Simulation summary

orthorhombic ThFe5P3 (Pnma, #62); r²SCAN; states at the Fermi level per eV per atom of its element (Th 6d): 0.25; states at the Fermi level per eV per atom of its element (Th 5f): 0.24; states at the Fermi level per eV per atom of its element (Fe 3d): 0.62; states at the Fermi level per eV per atom of its element (P 3p): 0.18
orthorhombic Mo2CoPt (Pmmm, #47); r²SCAN; states at the Fermi level per eV per atom of its element (Mo 4d): 0.52; states at the Fermi level per eV per atom of its element (Co 3d): 0.40; states at the Fermi level per eV per atom of its element (Pt 5d): 0.19
monoclinic Bi3Sb2Te2 (C2/m, #12); r²SCAN+rVV10; states at the Fermi level per eV per atom of its element (Bi 6s): 0.019; states at the Fermi level per eV per atom of its element (Bi 6p): 0.25; states at the Fermi level per eV per atom of its element (Sb 5s): 0.051; states at the Fermi level per eV per atom of its element (Sb 5p): 0.18; states at the Fermi level per eV per atom of its element (Te 5s): 0.019; states at the Fermi level per eV per atom of its element (Te 5p): 0.20
trigonal BaFeIrO6 (P312, #149); r²SCAN+U; states at the Fermi level per eV per atom of its element (Ba 5d): 0.024; states at the Fermi level per eV per atom of its element (Fe 3d): 0.071; states at the Fermi level per eV per atom of its element (Ir 5d): 0.38; states at the Fermi level per eV per atom of its element (O 2p): 0.12
orthorhombic Ni2GeSi (Pmn21, #31); r²SCAN; states at the Fermi level per eV per atom of its element (Ni 3d): 0.27; states at the Fermi level per eV per atom of its element (Ge 4s): 0.054; states at the Fermi level per eV per atom of its element (Ge 4p): 0.20; states at the Fermi level per eV per atom of its element (Si 3p): 0.17
orthorhombic CaPdGa4 (Pmma, #51); r²SCAN; states at the Fermi level per eV per atom of its element (Ca 3d): 0.23; states at the Fermi level per eV per atom of its element (Pd 4d): 0.25; states at the Fermi level per eV per atom of its element (Ga 4s): 0.14; states at the Fermi level per eV per atom of its element (Ga 4p): 0.22
hexagonal PdBi (P63/mmc, #194); r²SCAN; states at the Fermi level per eV per atom of its element (Pd 4d): 0.25; states at the Fermi level per eV per atom of its element (Bi 6s): 0.056; states at the Fermi level per eV per atom of its element (Bi 6p): 0.48
HfZr2P2 (P4/mbm); r²SCAN; states at the Fermi level per eV per atom of its element (Hf 5d): 0.39; states at the Fermi level per eV per atom of its element (Zr 4d): 0.34; states at the Fermi level per eV per atom of its element (P 3p): 0.065